Computed values

At the r2SCAN+D3(BJ) level, C3H6N2S in #14 shows a volume of the conventional unit cell of 883.6 Å³, a number of atoms in the cell of 96 and a volume per atom of 9.204 Å³. At the r²SCAN level, Co11Ni6Th2 in #166 shows a volume of the unit cell (hexagonal axes, Z = 3) of 728.5 Å³. At the r²SCAN level, calcium thioaluminate in #97 shows a unit cell volume of 308.1 Å³ and a number of atoms in the cell of 14. According to GGA-PBEsol, InNi2Sb in #31 has a unit cell volume (Z = 2) of 128.4 Å³. At the r²SCAN level, Sc3ZnIn3Si2 in P-62m shows a unit cell volume of 176.9 Å³, a number of atoms in the cell of 9 and a volume per atom of 19.66 Å³. At the SevenNet-l3i5 (machine-learned potential) level, AgRuGa in Pmmm shows a unit cell volume (3 atoms) of 57.59 Å³. At the GGA-PBE level, O6PbSrTi2 in #107 shows a cell volume V (20 atoms) of 262.7 Å³. At the r2SCAN+rVV10 level, As8Ga6HgSi in #216 shows a unit-cell volume (64 atoms) of 1478 Å³ and a volume per atom of 23.10 Å³. According to PET-OMAD-S (machine-learned potential), ordered Hg0.5Zn0.5Se in #8 has a conventional cell volume of 203.6 Å³ and a number of atoms in the cell of 8. At the LDA level, PtAu in P-6m2 shows a cell volume V of 31.51 Å³ and a number of formula units Z of 1. At the rVV10 level, C10H2Cl2O2S2 in #14 shows a cell volume (72 atoms) of 990.4 Å³. According to r²SCAN, CuP2ScSe6 in #159 has a unit-cell volume of 505.8 Å³, a number of atoms in the cell of 20 and a volume per atom of 25.29 Å³. At the GGA-PBEsol level, CaRhS6Sr2 in #14 shows a unit cell volume of 432.6 Å³ and a number of formula units Z of 2. According to r²SCAN, Cl4Cu2FK in #2 has a cell volume (Z = 8) of 1480 Å³ and a volume per atom of 23.13 Å³. At the r²SCAN level, Cs2HgPb in Cmcm shows a unit cell volume (16 atoms) of 784.3 Å³ and a volume per atom of 49.02 Å³. At the PET-OMAD-S (machine-learned potential) level, CsRb3 in #225 shows a cell volume V of 1444 Å³ and a number of formula units Z of 4. At the GGA-PBEsol level, LaEuPo2 in P4/mmm shows a unit cell volume (4 atoms) of 139.9 Å³. At the GFN1-xTB (tight binding) level, ordered Sn0.25Si0.25Ge0.5 in #122 shows a volume of the conventional unit cell of 403.1 Å³ and a number of atoms in the cell of 16. At the r²SCAN level, AlB4Gd in #65 shows a cell volume V of 248.2 Å³, a number of formula units Z of 4 and a volume per atom of 10.34 Å³. At the r²SCAN level, GePt2SiSr in #129 shows a unit cell volume (10 atoms) of 189.6 Å³ and a volume per atom of 18.96 Å³. According to GGA-PBEsol, Ge9C in Cm has a cell volume V of 404.4 Å³ and a number of atoms in the cell of 20. According to r²SCAN, U3TiGe5 in P63/mcm has a unit cell volume of 365.4 Å³, a number of atoms in the cell of 18 and a volume per atom of 20.30 Å³. According to r2SCAN+rVV10, Cu2Mn3Te4 in #121 has a unit cell volume of 459.0 Å³, a number of formula units Z of 2 and a volume per atom of 25.50 Å³. According to r²SCAN, Li3ScO3 in R-3 has a unit cell volume (hexagonal axes, 42 atoms) of 400.7 Å³ and a volume per atom of 9.540 Å³. According to r²SCAN, Ba10Mo10O29 in #83 has a volume of the unit cell of 665.9 Å³, a number of atoms in the cell of 49 and a volume per atom of 13.59 Å³. At the GGA-PBE level, CdHgSe2Te2Zn2 in #35 shows a unit cell volume of 476.0 Å³, a number of formula units Z of 2 and a volume per atom of 29.75 Å³. At the r²SCAN level, Al2GeO5 in C2/c shows a conventional cell volume of 288.6 Å³ and a number of atoms in the cell of 32. At the GGA-PBEsol level, Li5H4F in R-3m shows a cell volume V (hexagonal axes, Z = 3) of 238.7 Å³. At the GGA-PBEsol level, LiHg2InS4 in I-4 shows a cell volume V (16 atoms) of 382.8 Å³. At the r²SCAN level, γ-CuI in F-43m shows a volume of the unit cell (Z = 4) of 221.9 Å³. According to r2SCAN+rVV10, AlGa2LiMg6Te9 in #21 has a unit cell volume of 2398 Å³ and a number of formula units Z of 4. According to GGA-PBEsol, As2CaCo4 in #136 has a conventional cell volume of 185.8 Å³ and a number of atoms in the cell of 14.